Computed values

Task: estimate the r2SCAN meta-GGA result for SnGe2Si (space group C2/c, #15).
Answer: magnetic moment 0.00 μB/formula unit

Q: What does optB88-vdW give for Ti2NbMoO8 (space group C2/m, #12) (remark: another spin order may be lower)?
A: The total spin moment per formula unit is 2.14 μB.